Simulation summary

Within r²SCAN, BaF₆KSc (#156) is found to have a mass per unit volume of 4.15 g/cm3 and a cohesive energy E_c of 5.35 eV/atom.

H₄NTi₃ (#166) was studied in r²SCAN, where its mass per unit volume equals 4.38 g/cm3, its signed distance to the hull of all other phases (positive above) equals -5 meV atom⁻¹, its cohesive energy E_c equals 4.44 eV/atom and its density of states at the Fermi level equals 0.39 per eV per atom.